Simulation summary

Calculations on SrIrF₆ (P1̄) with r2SCAN yield a magnetic moment of 1.00 μB/formula unit.

With MS2, we obtain for MnNi₆In (P4/mmm) a total spin moment of 6.56 μB per formula unit.